At the r2SCAN+U level, SrNpF6 (space group Fm-3m) shows a magnitude of ms(Np) with SOC of 2.46 μB and a total spin mag. moment incl. SO coupling of 2.88 μB per formula unit. At the r2SCAN+rVV10 level, Eu2PbI6 (space group R-3m, rhombohedral) shows a magnitude of ms(Eu) with SOC of 6.89 μB and a total spin mag. moment incl. SO coupling of 13.92 μB per formula unit. According to r2SCAN+U, K2CrSnF6 (space group C2/m) has a magnitude of ms(Cr) with SOC of 3.12 μB. At the r2SCAN+rVV10 level, Na4Y3NpSe8 (space group R-3m) shows a magnitude of ms(Np) with SOC of 3.54 μB. At the r²SCAN level, Fe2Pd5Pt (space group Pbam) shows a magnitude of ms(Fe) with SOC of 3.56 μB, a magnitude of ms(Pd) with SOC of 0.36 μB, a magnitude of ms(Pt) with SOC of 0.44 μB and a total spin mag. moment incl. SO coupling of 9.05 μB per formula unit. According to r²SCAN, WMn4Al (space group F-43m) has a magnitude of ms(Mn) with SOC of 2.01 μB. At the r2SCAN+rVV10 level, CuC10N2H6I4Cl2 (space group P-1, triclinic) shows a magnitude of ms(Cu) with SOC of 0.57 μB and a total spin mag. moment incl. SO coupling of 1.00 μB per formula unit. At the r2SCAN+rVV10 level, AuZnAg2Cl6 (space group P1, triclinic) shows a magnitude of ms(Au) with SOC of 0.41 μB. At the r2SCAN+U level, KNp(AsO4)2 (space group C2/m) shows a magnitude of ms(Np) with SOC of 1.67 μB and a total spin mag. moment incl. SO coupling of 1.87 μB per formula unit. At the r²SCAN level, PuScNa2S4 (space group P2/m, monoclinic) shows a magnitude of ms(Pu) with SOC of 4.50 μB. According to r²SCAN, YbKS2 (space group R-3m, rhombohedral) has a magnitude of ms(Yb) with SOC of 0.69 μB. At the r2SCAN+rVV10 level, NpPbAg2Br8 (space group P-1, triclinic) shows a magnitude of ms(Np) with SOC of 2.83 μB and a total spin mag. moment incl. SO coupling of 2.88 μB per formula unit. At the r²SCAN level, AuPt9Mn2 (space group P4/mmm, tetragonal) shows a magnitude of ms(Mn) with SOC of 4.04 μB, a magnitude of ms(Pt) with SOC of 0.13 μB and a total spin mag. moment incl. SO coupling of 9.24 μB per formula unit.